DFT results

Within r2SCAN, RhNi2Y3As3 in Cmcm, orthorhombic is found to have a magnetic moment of 0.00 μB/atom.
K2PtSe2 in Cmc21 (on the lattice of K2PtS2) was studied in HSE06, where its theoretical smallest direct gap equals 2.630 eV.
Mg2BO3F in Pnma, orthorhombic was studied in r2SCAN, where its rms displacement at 298 K (O, a) equals 0.072 Å, its rms displacement at 298 K (O, b) equals 0.086 Å, its rms displacement at 298 K (O, c) equals 0.079 Å, its rms displacement at 298 K (F, a) equals 0.080 Å, its rms displacement at 298 K (F, b) equals 0.086 Å and its rms displacement at 298 K (F, c) equals 0.077 Å.
melt-quenched amorphous Cu0.9Hf0.1 was studied in r2SCAN (remark: a learned potential made the glass; some cells are partly ordered), where its density equals 9.81 g/cm³.